Computed values

compound  symmetry  system  theory  remark  result
monoclinic VPo2(001) surface  C2/m, No. 12  -  r2SCAN+rVV10  -  electron work function 4.7 eV
Ba2ZnAsSb  Cmc21  -  GGA-PBEsol  -  V/N 32 Å³ per atom
tetragonal Sr4PtAsO  I4mm, No. 107  -  r2SCAN+rVV10  -  shear modulus 27.9 GPa; Young's modulus (Y) 71.3 GPa; Poisson ratio 0.28; density 5.69 g/cm^3; hydrostatic bulk modulus 52.9 GPa; A^U 0.20
tetragonal BaBiS2F(100) surface  P4/nmm, No. 129  thickness t = 6.3 Å  HISS+SOC  doubtful: it includes the strain energy of another functional's geometry  surface formation energy 0.7 J m-2
tetragonal Co8Au  I4/mmm, No. 139  -  r²SCAN  -  absorption cross section per unit volume of a small sphere in water from 400 to 700 nm 15 μm²/μm³; absorption cross section per unit volume of a small sphere in water from 700 to 1350 nm 3.3 μm²/μm³
trigonal Al3As2Sb  P31m, No. 157  lattice fixed to that of Ga3As2Sb  GGA-PBEsol  -  computed VBM–CBM gap 0.9 eV
tetragonal MnIrCoAl  P4_2/mmc, No. 131  -  GGA-PBEsol  -  magnetization M 1.0 μB/atom
trigonal CdHg3Zn4Se8  P3m1, No. 156  -  CAM-B3LYP+SOC  -  V/N 26 Å³ per atom
monoclinic Cs2ZnSnTe4  C2/c, No. 15  -  r2SCAN+rVV10  -  shear modulus 7 GPa; Young's modulus (Y) 19 GPa
CaCu2O3  Pmmn  K substituting for Ca, 1 in 8  HSE  -  density of states within about 0.4 eV of the Fermi energy 0.183 states/eV per atom
a-Zr0.53Cu0.26Al0.21  -  -  r²SCAN  a learned potential made the glass  density 6.269 g/cm^3; formation energy E_f -0.178 eV/atom
monoclinic PaTiO4  P2/c, No. 13  -  r²SCAN  -  computed VBM–CBM gap 0.4 eV
amorphous Sb13Te87  -  -  r2SCAN+rVV10  a learned potential made the glass  harmonic specific heat at 100 K 0.170 J g⁻¹ K⁻¹; harmonic specific heat at 150 K 0.183 J g⁻¹ K⁻¹; harmonic specific heat at 200 K 0.189 J g⁻¹ K⁻¹; harmonic specific heat at 250 K 0.192 J g⁻¹ K⁻¹; harmonic specific heat at room temperature 0.193 J g⁻¹ K⁻¹; harmonic specific heat at 400 K 0.195 J g⁻¹ K⁻¹
monoclinic TlCuOsO5  C2/c, No. 15  -  r2SCAN+U  -  unsigned on-site spin magnetic moment (Cu, w/ SOC) 0.37 Bohr magnetons
trigonal WMoSe2S2  P3m1, No. 156  temp. 600 K  r2SCAN+rVV10  -  κ_L ∥ a (within one 100 nm grain) 21 W/(m K); lattice thermal conductivity κ_L of an individual 100 nm crystallite along the b axis 21 W/(m K); phonon thermal conductivity in the c direction inside one 100 nm grain 0.24 W/(m K)
cubic CaLaMgAg  F-43m, No. 216  -  r²SCAN  -  Ca 3d partial density of states at the Fermi level per eV per Ca atom 0.34; La 5d partial density of states at the Fermi level per eV per La atom 1.20; La 4f partial density of states at the Fermi level per eV per La atom 0.11; Ag 4d partial density of states at the Fermi level per eV per Ag atom 0.044